compound  symmetry  method  remark  net moment per formula unit [μB]
tetragonal RbKBr2F4  P4/mmm  r²SCAN  -  0.00
cubic MnCu4Sn  F-43m  r²SCAN  -  0.00
monoclinic Y2AlIrMo2O12  P21  r²SCAN  -  0.00
monoclinic Hf4Ta4GeSi8As3SeS3  Cm  r²SCAN  -  0.00
Li4Fe5Sb3O16  Cm  r2SCAN+U  -  5.00
monoclinic CsCoMnCl6  C2  r2SCAN+U+rVV10  -  0.00
orthorhombic MgZnV2O6  Amm2  r²SCAN  another spin order may be lower  2.0
orthorhombic ZrTi2Ni3As  Pmmn  r²SCAN  -  0.00
orthorhombic Li8HgCd3Cl16  Pmmm  r2SCAN+rVV10  -  0.00
Pd7Ga2  P-1  GGA-PBE  -  0.00
Sr20TiO21  P-3  r²SCAN  -  0.00
Fr2Pd3US6  Fmmm  r2SCAN+rVV10  -  2.00